DFT results

We ran WC on a (110) surface slab of BaPdGa (slab thickness of about 10 Å, surface indexed in the ordered cell) and found that its D(E) averaged from about 0.2 eV below to about 0.2 eV above E_F is 0.625 states/eV per atom.

When YGaSe₂ [Pm] is calculated with hybrid DFT (HSE06) (remark: doubtful: it includes the strain energy of another functional's geometry), the ΔH_f is -1.4 eV/atom.

We ran derived from HSE06, and from the Bethe-Salpeter equation (on r²SCAN's bands, from G0W0's gap), with any spin-orbit correction on Sn(TeO3)2 [P21/c] (gap: G0W0) and found that its excitation energy of the lowest optically active exciton, including any spin-orbit correction is 4.92 eV.

When P on S's site in 2H-MoS2 [P63/mmc] is calculated with r²SCAN+rVV10 with HSE06 band edges (remark: The perfect crystal gains by a distortion that a defect or a carrier set off in another calculation, so it is probably unstable at 0 K, and these numbers are for the undistorted form), the E(0/-1) - E_VBM is 0.09 eV and the E_CBM - E(0/-1) is 1.35 eV.

In the lab, IrS2 (Pnma) shows a formation enthalpy of -33 kcal/mol (298 K). We ran r²SCAN+rVV10 on iridium disulfide [Pnma] and found that its ΔH_f is -0.5 eV/atom.

When Ca₁₄Ti₁₃O₃₈H₃(OH) [Pm] is calculated with r²SCAN+U, the calculated VBM–CBM gap is 2.8 eV.

When VRu3 [P63/mmc] is calculated with DFT (LDA), the D(E) averaged from about 0.2 eV below to about 0.2 eV above E_F is 1.362 states/eV per atom.

When Ag₅Ni₄ [I4/mmm] is calculated with EAM (force field), the elastic tensor component C44 is 56.54 GPa, the Poisson's ratio ν_H in the Hill approximation is 0.363, the longitudinal acoustic velocity (polycrystalline average) is 3.865 km/s, the polycrystalline shear wave velocity is 1.794 km/s and the Θ_D (elastic) is 245.8 K.